DFT results

- ZrO2 (zirconium oxide) [P42/nmc, #137]: r2SCAN meta-GGA unit cell volume 67.80 Å³, number of formula units Z 2
- InNbC2 [P63mc]: DFT (PBEsol) unit cell volume (8 atoms) 123.0 Å³